Calculated properties

Task: estimate the PBEsol+SOC result for Te-site Bi (Bi<sub>Te</sub>) in tetragonal HgCd<sub>2</sub>S<sub>2</sub>Te (space group I-4m2) (site fraction 1/5) (remark: doubtful: the moment doesn't fit the electron count, so bands are partly filled on this k-mesh).
Answer: total magnetic moment per cell 0.708 μ_B, largest atomic spin magnetic moment 0.158 μ_B and largest single-atom μ<sub>orb</sub> (magnitude) 0.121 μ_B

Task: estimate the vdW-DF-C09 result for neutral S on the Ag site (S<sub>Ag</sub>) in orthorhombic AgLaSrS<sub>2</sub>Te (space group Cmcm) (36 atoms/cell) (remark: doubtful).
Answer: total magnetic moment per cell 0.328 μ_B and largest atomic spin magnetic moment 0.089 μ_B

Task: estimate the r²SCAN+rVV10 result for W-site In (In<sub>W</sub>) in a sheet of ordered W<sub>0.5</sub>Mo<sub>0.5</sub>S<sub>0.5</sub>Se<sub>1.5</sub> (site fraction 1/6) (remark: doubtful).
Answer: total magnetic moment per cell 3 μ_B

Task: estimate the PBEsol+SOC result for the neutral N vacancy (V<sub>N</sub>) (4-fold site) in monoclinic Li<sub>3</sub>H<sub>3</sub>N<sub>2</sub> (space group Pm) (32 atoms/cell) (remark: doubtful: the moment doesn't fit the electron count, so bands are partly filled on this k-mesh).
Answer: total magnetic moment per cell 0.754 μ_B and largest atomic spin magnetic moment 0.044 μ_B

Q: What does TM give for a neutral native Ga interstitial (Ga<sub>i</sub>) in rhombohedral ordered Ga<sub>0.375</sub>Al<sub>0.625</sub>P<sub>0.875</sub>As<sub>0.125</sub> (space group R3m) (48 atoms/cell) (remark: doubtful)?
A: The total magnetic moment per cell is 0.023 μ_B and the largest atomic spin magnetic moment is 0.001 μ_B.

Task: estimate the rVV10 result for Cu-site Au (Au<sub>Cu</sub>) in orthorhombic copper metasilicate (CuSiO<sub>3</sub>) (space group Pmma) (site fraction 1/6) (remark: not the ground state).
Answer: total magnetic moment per cell 4 μ_B and largest atomic spin magnetic moment 0.644 μ_B

Task: estimate the PBEsol result for Ni-site B (B<sub>Ni</sub>) in rhombohedral NiBa<sub>3</sub>O<sub>4</sub> (space group R-3c) (site fraction 1/4).
Answer: total magnetic moment per cell 5 μ_B and largest atomic spin magnetic moment 1.118 μ_B

Q: What does AM05 give for the neutral Hg vacancy (V<sub>Hg</sub>) in triclinic ordered Cd<sub>0.5</sub>Hg<sub>0.25</sub>Zn<sub>0.25</sub>S (space group P1) (32 atoms/cell) (remark: doubtful: the moment doesn't fit the electron count, so bands are partly filled on this k-mesh)?
A: The total magnetic moment per cell is 1.075 μ_B and the largest atomic spin magnetic moment is 0.196 μ_B.

Task: estimate the PBEsol result for F-site O (O<sub>F</sub>) in alpha-aluminium fluoride (site fraction 1/24).
Answer: total magnetic moment per cell 1 μ_B and largest atomic spin magnetic moment 0.709 μ_B

Task: estimate the PBEsol result for a neutral native C interstitial (C<sub>i</sub>) in trigonal Ge<sub>5</sub>C (space group P-3m1) (36 atoms/cell) (remark: doubtful).
Answer: total magnetic moment per cell 0.341 μ_B and largest atomic spin magnetic moment 0.122 μ_B

Task: estimate the PBEsol result for Zn-site Ni (Ni<sub>Zn</sub>) (site 1 of 2) in monoclinic Zn<sub>2</sub>Cd<sub>3</sub>MgO<sub>6</sub> (space group Cm) (site fraction 1/4) (remark: doubtful: the moment doesn't fit the electron count, so bands are partly filled on this k-mesh).
Answer: total magnetic moment per cell 2.125 μ_B and largest atomic spin magnetic moment 1.536 μ_B

Q: What does r2SCAN give for the neutral O vacancy (V<sub>O</sub>) (1-fold site) in monoclinic MoCu<sub>2</sub>O<sub>5</sub> (space group C2/m) (32 atoms/cell)?
A: The total magnetic moment per cell is 6 μ_B and the largest atomic spin magnetic moment is 0.623 μ_B.

Task: estimate the r2SCAN result for In substituting for Sn in Mg3CdSn2O8 (space group C2/m) (1 in 4).
Answer: total magnetic moment per cell 1 μ_B and largest atomic spin magnetic moment 0.209 μ_B

Q: What does PBEsol give for Tl-site Mg (Mg<sub>Tl</sub>) in orthorhombic GaTlO<sub>2</sub> (space group Ima2) (site fraction 1/8)?
A: The total magnetic moment per cell is 1 μ_B and the largest atomic spin magnetic moment is 0.070 μ_B.

Task: estimate the r²SCAN+D3(BJ) result for S-site I (I<sub>S</sub>) (site 2 of 3) in monoclinic Sr<sub>2</sub>SiS<sub>4</sub> (space group P2<sub>1</sub>/m) (site fraction 1/16).
Answer: total magnetic moment per cell 1 μ_B and largest atomic spin magnetic moment 0.227 μ_B

Q: What does HSE06 give for In-site Ge (Ge<sub>In</sub>) (next to 3 As and 1 Sb) in trigonal ordered In<sub>0.25</sub>Al<sub>0.75</sub>As<sub>0.125</sub>Sb<sub>0.875</sub> (space group P3m1) (site fraction 1/6) (remark: doubtful)?
A: The total magnetic moment per cell is 0.500 μ_B and the largest atomic spin magnetic moment is 0.053 μ_B.

Q: What does r2SCAN give for the neutral H vacancy (V<sub>H</sub>) (site 1 of 5) in Engel's salt (KMgH<sub>9</sub>C<sub>2</sub>O<sub>10</sub>) (46 atoms/cell)?
A: The total magnetic moment per cell is 1 μ_B and the largest atomic spin magnetic moment is 0.278 μ_B.

Q: What does r2SCAN give for Au-site Pt (Pt<sub>Au</sub>) in tetragonal AuK<sub>5</sub>O<sub>2</sub>Te (space group P4/mmm) (site fraction 1/4)?
A: The total magnetic moment per cell is 1 μ_B and the largest atomic spin magnetic moment is 0.440 μ_B.

Q: What does PBEsol give for La-site Ce (Ce<sub>La</sub>) in rhombohedral TaLaBa<sub>2</sub>O<sub>6</sub> (space group R-3) (site fraction 1/4)?
A: The total magnetic moment per cell is 1 μ_B and the largest atomic spin magnetic moment is 0.758 μ_B.

Task: estimate the r2SCAN result for Si substituting for N (next to 1 Al and 3 Ga) in Ga3AlN4 (space group Pmm2) (1 in 16).
Answer: total magnetic moment per cell 1 μ_B and largest atomic spin magnetic moment 0.240 μ_B

Q: What does HSE03 give for Ta-site Mg (Mg<sub>Ta</sub>) in baddeleyite-type TaNO (site fraction 1/8)?
A: The total magnetic moment per cell is 1 μ_B and the largest atomic spin magnetic moment is 0.340 μ_B.

Task: estimate the r2SCAN result for a neutral Ge vacancy in HfGeSiN4 (space group I212121) (28-atom cell) (remark: doubtful: the cell, or its vacuum, may be too small for this result).
Answer: total magnetic moment per cell 2 μ_B and largest atomic spin magnetic moment 0.503 μ_B

Task: estimate the PBEsol result for Cl-site Te (Te<sub>Cl</sub>) in tetragonal OsK<sub>2</sub>O<sub>2</sub>Cl<sub>4</sub> (space group I4/mmm) (site fraction 1/16).
Answer: total magnetic moment per cell 1 μ_B and largest atomic spin magnetic moment 0.345 μ_B

Task: estimate the r²SCAN+D3(BJ) result for S-site As (As<sub>S</sub>) in hexagonal ordered W<sub>0.75</sub>Mo<sub>0.25</sub>S<sub>0.5</sub>Se<sub>1.5</sub> (space group P-6m2) (site fraction 1/6) (remark: doubtful).
Answer: total magnetic moment per cell 0.200 μ_B and largest atomic spin magnetic moment 0.039 μ_B